DFT results

Pt4Pd in C2/m was studied in EAM (force field), where its cell volume equals 149.3 Å³, its number of atoms in the cell equals 10 and its volume per atom equals 14.93 Å³. Within DFT-PBEsol, Cu3Ni in Pm-3m is found to have a volume of the conventional unit cell (Z = 1) of 43.96 Å³. wurtzite aluminum monophosphide in P6_3mc was studied in DFT-PBE, where its volume of the unit cell equals 83.54 Å³ and its number of atoms in the cell equals 4. Sn4Ge6S2Te5Se3 in Pm was studied in MACE-MPA-0 (machine-learned potential), where its cell volume equals 565.3 Å³ and its number of atoms in the cell equals 20.